PBEsol+DMFT run on Ta8Co (I4/mmm), -2% biaxial strain in the (001) plane finished: Sommerfeld coefficient γ = 17.190 mJ/(mol K²)
r2SCAN meta-GGA run on ordered Mg0.5Zn0.5Ga (P4/mmm) finished: formation energy relative to the convex hull = 81 meV atom⁻¹, E_coh per atom = 2.26 eV atom⁻¹, N(EF) = 0.31 per eV per atom, bare Sommerfeld coefficient = 1.44 mJ/(mol K²), density = 5.63 g cm⁻³
r2SCAN meta-GGA run on LaHf2Pd9 (P4/mmm) finished: formation energy relative to the convex hull = 6 meV atom⁻¹, E_coh per atom = 5.32 eV atom⁻¹, N(EF) = 0.13 per eV per atom, bare Sommerfeld coefficient = 3.8 mJ/(mol K²), density = 12.08 g cm⁻³, ΔHf (incl. SOC) = -0.852 eV atom⁻¹
r2SCAN meta-GGA run on BaCdPF (P4/nmm) finished: vib. entropy (50 K) = 19.2 J/(mol K), vib. entropy (100 K) = 53.2 J/(mol K), vib. entropy (200 K) = 107.6 J/(mol K), vib. entropy (298 K) = 144.0 J/(mol K), vib. entropy (600 K) = 211.6 J/(mol K), vib. entropy (1000 K) = 262.0 J/(mol K)
r2SCAN meta-GGA run on Pt2CuZn3 (P-3m1) finished: formation energy relative to the convex hull = 30 meV atom⁻¹, E_coh per atom = 3.73 eV atom⁻¹, N(EF) = 0.31 per eV per atom, bare Sommerfeld coefficient = 4.32 mJ/(mol K²), density = 13.13 g cm⁻³, ΔHf (incl. SOC) = -0.423 eV atom⁻¹
r2SCAN meta-GGA run on NaN3 (sodium azide) (C2/m) finished: molar heat capacity at constant volume at 50 K = 17.2 J/(mol K), molar heat capacity at constant volume at 100 K = 42.4 J/(mol K), molar heat capacity at constant volume at 200 K = 62.0 J/(mol K), molar heat capacity at constant volume at 298 K = 70.8 J/(mol K), molar heat capacity at constant volume at 600 K = 84.0 J/(mol K), molar heat capacity at constant volume at 1000 K = 91.6 J/(mol K); vs experiment: NaN3 (R-3m): heat capacity 76.6 J/(mol K) (298 K)
PBEsol+DMFT run on ZrMoSi (Fmmm) finished: Sommerfeld coefficient γ = 5.016 mJ/(mol K²)
r2SCAN meta-GGA run on Sc2Ni3Si (R-3m) finished: formation energy relative to the convex hull = 23 meV atom⁻¹, E_coh per atom = 5.16 eV atom⁻¹, N(EF) = 0.48 per eV per atom, bare Sommerfeld coefficient = 6.78 mJ/(mol K²), density = 5.97 g cm⁻³